According to PBEsol, orthorhombic As<sub>5</sub>Ga<sub>3</sub>In<sub>2</sub> [#44] has a volume of the unit cell of 495.3 Å³ and a number of atoms in the cell of 20.
According to PBEsol, hexagonal lithium peroxide (LiO) [#187] has a volume of the conventional unit cell (4 atoms) of 32.77 Å³.
According to PET-OMat-S (machine-learned potential), rhombohedral Ge<sub>4</sub>S<sub>2</sub>Se<sub>3</sub>Sn [#160] has a volume of the conventional unit cell (hexagonal axes) of 710.8 Å³ and a number of formula units Z of 3.
According to OFR2, Ti6Al3C2N [Cm] has a unit cell volume of 323.0 Å³, a number of formula units Z of 2 and a volume per atom of 13.46 Å³.
According to r²SCAN, tetragonal AlCW<sub>4</sub> [#97] has a unit cell volume of 161.5 Å³ and a number of formula units Z of 2.
At the PBE+U level, Cu2InGaO4 [P-3m1] shows a unit cell volume of 102.5 Å³ and a number of atoms in the cell of 8.
At the r²SCAN level, hexagonal Os<sub>3</sub>SiU<sub>2</sub> [#194] shows a unit cell volume of 203.0 Å³ and a number of formula units Z of 2.
At the PET-MAD-S 1.6 (machine-learned potential) level, NaCl-type tin arsenide shows a unit-cell volume (8 atoms) of 191.2 Å³.
According to HSE06, Nb2Rh2In [I4/mmm] (remark: doubtful: it relaxed to a cell whose proportions differ from the given one's by over 8%) has a unit cell volume (Z = 2) of 168.3 Å³.
According to LDA, SnSiGe2 [R3m] has a conventional cell volume (hexagonal axes) of 285.3 Å³ and a number of formula units Z of 3.
At the r²SCAN level, Cr2Fe [P-1] shows a volume of the unit cell (Z = 2) of 77.40 Å³.
According to r2SCAN+rVV10, CsYIn2Cl6 [R3] has a volume of the unit cell (hexagonal axes, 30 atoms) of 987.6 Å³.
At the PET-OMat-S (machine-learned potential) level, zinc-blende boron phosphide [#216] shows a unit cell volume (8 atoms) of 93.93 Å³.
At the HSE06 level, cubic silver tetracyanoborate (AgBC<sub>4</sub>N<sub>4</sub>) [#215] shows a conventional cell volume (10 atoms) of 193.7 Å³.
According to MACE-MPA-0 (machine-learned potential), cubic TeTi<sub>3</sub> [#221] has a unit cell volume of 69.76 Å³ and a number of formula units Z of 1.
At the PBE level, orthorhombic Hf<sub>3</sub>O<sub>8</sub>Zr [#65] shows a volume of the conventional unit cell of 307.7 Å³ and a number of formula units Z of 2.
At the PBEsol level, rhombohedral S<sub>2</sub>Sb<sub>3</sub> [#166] shows a cell volume (hexagonal axes, 15 atoms) of 372.8 Å³.
According to r²SCAN, tetragonal Ir<sub>4</sub>Sc<sub>4</sub>Y<sub>5</sub> [#87] has a conventional cell volume of 590.5 Å³, a number of atoms in the cell of 26 and a volume per atom of 22.71 Å³.
According to HSE06, Mg16Cr7N24S [Pm] has a unit cell volume (48 atoms) of 557.3 Å³.
At the PBEsol level, Ge5Si [I-4m2] shows a volume of the unit cell (Z = 2) of 267.1 Å³.
According to PBEsol, rhombohedral Pb<sub>2</sub>SSe<sub>3</sub> [#166] has a volume of the conventional unit cell (hexagonal axes, 36 atoms) of 979.4 Å³.
At the r²SCAN level, orthorhombic AlCdGaTi [#25] shows a unit cell volume of 133.6 Å³ and a number of formula units Z of 2.
At the PBEsol level, hexagonal AuCuGa<sub>2</sub>O<sub>4</sub> [#187] shows a cell volume (8 atoms) of 91.44 Å³.
According to HSE06, pyrochlore lutetium titanate [#227] has a unit cell volume (88 atoms) of 997.9 Å³ and a volume per atom of 11.34 Å³.